| crystal | symmetry | functional | result |
|---|---|---|---|
| Cd2OTe | I-42d, No. 122 | DFT (LDA) | cell volume (16 atoms) 362.6 Å³ |
| SnSi7C8 | Cm | MACE-MPA-0+D3(BJ) (machine-learned potential) | unit cell volume (32 atoms) 350.6 Å³ |